Computed values

r2SCAN with the coupling to phonons gives hafnium zirconium nitride (HfZrN2) [No. 194] an electronic heat capacity coefficient γel (r2SCAN functional) of 0.63 mJ/(mol K²). r2SCAN with the coupling to phonons gives molybdenum nickel boride (Mo3NiB3) [No. 63] an electronic heat capacity coefficient γel (r2SCAN functional) of 7.92 mJ/(mol K²).